First-principles data

- CuBe2GaS4 (I-4): r2SCAN meta-GGA total magnetization per formula unit 0.00 Bohr magnetons
- PdS₆Br₂ (P-1, No. 2): rev-vdW-DF2 magnetic moment 0.00 μB/formula unit
- Ca3Fe3SbSi2O14 (P321): r2SCAN+U+rVV10 (remark: the magnetic order is undecided) total magnetic moment 5.00 μB per formula unit
- Ruddlesden–Popper NaNdTiO₄ (P4/nmm, No. 129): r2SCAN meta-GGA (remark: 4f moments left out) magnetic moment 0.00 μB/formula unit